When PaRb8O6 [No. 148] is calculated with r2SCAN+rVV10, the free-carrier plasma energy without interband screening is 1.39 eV, the unscreened plasma energy (minimum over polarisation directions) is 0.05 eV, the energy of the lowest-lying plasmon is 0.98 eV, the interband absorption onset energy is 4.67 eV, the transparency window width above the plasmon energy is 3.69 eV and the solar absorptivity of the opaque material is 87 %.
We ran r2SCAN+rVV10 on MnHfSe4 [P2/m] and found that its logarithmic derivative of the magnetic moment with respect to volume is 0.32 and its hydrostatic bulk modulus is 28.7 GPa.